Calculated properties

HSE run on NaCrSe2 (space group R3m), S_Se center (site 2 of 2), 1 in 14 (remark: doubtful: it includes the strain energy of another functional's geometry) finished: energy of substitution = -0.20 eV